hybrid DFT (HSE06) predicts that interstitial H in amorphous O-In-Ga-Zn (14.3 at.% In, 14.3 at.% Ga and 14.3 at.% Zn, balance O) (mean of the individual site values) (remark: this method failed its lab check; a learned potential made the glass; often metastable) has a charge-state transition level (+/-) referenced to the VBM of 3.46 eV and a charge-state transition level (+/-) under the CBM of -0.79 eV.
r2SCAN with HSE06 band edges predicts that the point defect H<sub>i</sub> in RbZn<sub>4</sub>(BO<sub>3</sub>)<sub>3</sub> [P2/c, no. 13] has a charge-state transition level (+/-) referenced to the VBM of 3.57 eV and a charge-state transition level (+/-) under the CBM of 1.20 eV.
hybrid DFT (HSE06) gives the point defect Se<sub>P</sub> in CdInPSe [R3m, no. 160] a charge-state transition level (+/0) referenced to the VBM of 1.35 eV and a charge-state transition level (+/0) under the CBM of 0.01 eV.
r2SCAN+rVV10 with HSE06 band edges predicts that the point defect Si<sub>Al</sub> in Ag<sub>2</sub>GaAlTe<sub>4</sub> [I-4, no. 82] (remark: further charges may be stable) has a charge-state transition level (+/-) referenced to the VBM of 1.22 eV and a charge-state transition level (+/-) under the CBM of 0.42 eV.
DD-RSH-CAM predicts that O vacancy in PKU-5 (Al4B6O15) (site 9b at 0.07 0.68 0.26) (remark: further charges may be stable) has a charge-state transition level (2+/0) referenced to the VBM of 5.34 eV, a charge-state transition level (2+/0) under the CBM of 5.09 eV, a charge-state transition level (0/2-) referenced to the VBM of 9.21 eV and a charge-state transition level (0/2-) under the CBM of 1.23 eV.
DD-RSH-CAM predicts that the point defect N<sub>O</sub> in YZnPO [R-3m, no. 166] has a charge-state transition level (0/-) referenced to the VBM of 0.02 eV and a charge-state transition level (0/-) under the CBM of 2.26 eV.
hybrid DFT (HSE06) gives the point defect N<sub>S</sub> in BiInTeS<sub>2</sub> [P2<sub>1</sub>/m, no. 11] (site 2e at 0.95 0.25 0.12) a charge-state transition level (+/0) referenced to the VBM of 0.16 eV, a charge-state transition level (+/0) under the CBM of 1.45 eV, a charge-state transition level (0/-) referenced to the VBM of 0.31 eV and a charge-state transition level (0/-) under the CBM of 1.30 eV.
hybrid DFT (HSE06) predicts that the point defect Se<sub>P</sub> in α-ZnP<sub>2</sub> (site 8b at 0.01 0.02 0.37) has a charge-state transition level (+/0) referenced to the VBM of 1.69 eV, a charge-state transition level (+/0) under the CBM of 0.46 eV, a charge-state transition level (0/-) referenced to the VBM of 1.74 eV and a charge-state transition level (0/-) under the CBM of 0.41 eV.
hybrid DFT (HSE06) predicts that the point defect Co<sub>Y</sub> in O<sub>60</sub>Y<sub>40</sub> glass (mean over sites) (remark: this method failed its lab check; a learned potential made the glass) has a charge-state transition level (+/0) referenced to the VBM of 0.67 eV, a charge-state transition level (+/0) under the CBM of 4.48 eV, a charge-state transition level (0/-) referenced to the VBM of 1.91 eV, a charge-state transition level (0/-) under the CBM of 3.25 eV, a charge-state transition level (-/2-) referenced to the VBM of 4.16 eV and a charge-state transition level (-/2-) under the CBM of 1.00 eV.
hybrid DFT (HSE06) predicts that the point defect Si<sub>Al</sub> in ordered Ga<sub>0.8</sub>Al<sub>0.2</sub>Sb [R3m, no. 160] has a charge-state transition level (+/0) referenced to the VBM of 0.96 eV and a charge-state transition level (+/0) under the CBM of 0.00 eV.
hybrid DFT (HSE06) gives the point defect F<sub>O</sub> in xenotime ErPO<sub>4</sub> (remark: 4f levels left out) a charge-state transition level (+/-) referenced to the VBM of 4.78 eV and a charge-state transition level (+/-) under the CBM of 3.31 eV.
DD-RSH-CAM predicts that the point defect Br<sub>S</sub> in BiGa<sub>2</sub>S<sub>4</sub> [P4/nnc, no. 126] has a charge-state transition level (+/-) referenced to the VBM of 2.57 eV and a charge-state transition level (+/-) under the CBM of 1.09 eV.
DD-RSH-CAM gives the point defect V<sub>Te</sub> in Na<sub>3</sub>NdSc<sub>2</sub>Te<sub>6</sub> [C2/m, no. 12] (site 8j at 0.25 0.18 0.27) (remark: further charges may be stable; 4f levels left out) a charge-state transition level (2+/+) referenced to the VBM of 1.70 eV, a charge-state transition level (2+/+) under the CBM of 0.12 eV, a charge-state transition level (+/0) referenced to the VBM of 1.79 eV and a charge-state transition level (+/0) under the CBM of 0.03 eV.
hybrid DFT (HSE06) predicts that the point defect Mg<sub>Y</sub> in Y<sub>3</sub>ScO<sub>6</sub> [Ia-3, no. 206] has a charge-state transition level (+/-) referenced to the VBM of 1.13 eV and a charge-state transition level (+/-) under the CBM of 4.24 eV.
hybrid DFT (HSE06) predicts that the point defect V<sub>Si</sub> in MgHgSi<sub>2</sub>P<sub>4</sub> [I-4, no. 82] (site 2d at 0 0.5 0.75) (remark: further charges may be stable) has a charge-state transition level (2-/4-) referenced to the VBM of 2.11 eV and a charge-state transition level (2-/4-) under the CBM of 0.09 eV.
r2SCAN+rVV10 with HSE06 band edges predicts that the point defect C<sub>As</sub> in MgSnAsP [I2<sub>1</sub>2<sub>1</sub>2<sub>1</sub>, no. 24] has a charge-state transition level (0/-) referenced to the VBM of 0.04 eV and a charge-state transition level (0/-) under the CBM of 1.67 eV.
hybrid DFT (HSE06) gives the point defect Y<sub>i</sub> in tetragonal YOF a charge-state transition level (3+/2+) referenced to the VBM of 3.77 eV, a charge-state transition level (3+/2+) under the CBM of 2.87 eV, a charge-state transition level (2+/+) referenced to the VBM of 4.31 eV, a charge-state transition level (2+/+) under the CBM of 2.33 eV, a charge-state transition level (+/0) referenced to the VBM of 5.51 eV and a charge-state transition level (+/0) under the CBM of 1.13 eV.
DFT (r2SCAN) gives a nearest-neighbor Ge<sub>Al</sub>–V<sub>Al</sub> pair in AlN a charge-state transition level (2+/+) referenced to the VBM of -0.34 eV, a charge-state transition level (+/0) referenced to the VBM of 0.81 eV, a charge-state transition level (0/-) referenced to the VBM of 1.52 eV and a charge-state transition level (-/2-) referenced to the VBM of 1.95 eV.
r2SCAN+rVV10 with HSE06 band edges predicts that the point defect H<sub>i</sub> in Li<sub>3</sub>TlTiS<sub>4</sub> [P-43m, no. 215] has a charge-state transition level (+/-) referenced to the VBM of 2.33 eV and a charge-state transition level (+/-) under the CBM of 1.27 eV.
DD-RSH-CAM gives the point defect Sn<sub>Bi</sub> in LuBi(BO<sub>3</sub>)<sub>2</sub> [R-3, no. 148] a charge-state transition level (+/-) referenced to the VBM of 3.62 eV and a charge-state transition level (+/-) under the CBM of 2.88 eV.
r2SCAN with HSE06 band edges predicts that the point defect Ag<sub>In</sub> in delafossite AgInO<sub>2</sub> [R-3m, no. 166] has a charge-state transition level (2+/+) referenced to the VBM of 0.07 eV, a charge-state transition level (2+/+) under the CBM of 1.55 eV, a charge-state transition level (+/0) referenced to the VBM of 0.48 eV, a charge-state transition level (+/0) under the CBM of 1.13 eV, a charge-state transition level (0/-) referenced to the VBM of 1.34 eV and a charge-state transition level (0/-) under the CBM of 0.27 eV.
hybrid DFT (HSE06) predicts that the point defect Li<sub>Cd</sub> in MgCdSn<sub>2</sub>As<sub>4</sub> [I-4, no. 82] has a charge-state transition level (0/-) referenced to the VBM of 0.02 eV and a charge-state transition level (0/-) under the CBM of 0.82 eV.
r2SCAN+rVV10 with HSE06 band edges gives the point defect N<sub>S</sub> in ZrS<sub>3</sub> [Cmcm, no. 63] (site 8g at 0.2 0.91 0.25) a charge-state transition level (+/0) referenced to the VBM of 0.14 eV, a charge-state transition level (+/0) under the CBM of 1.68 eV, a charge-state transition level (0/-) referenced to the VBM of 1.09 eV and a charge-state transition level (0/-) under the CBM of 0.74 eV.
hybrid DFT (HSE06) predicts that interstitial K in K2Te [Fm-3m] has a charge-state transition level (+/0) referenced to the VBM of 2.85 eV and a charge-state transition level (+/0) under the CBM of 0.14 eV.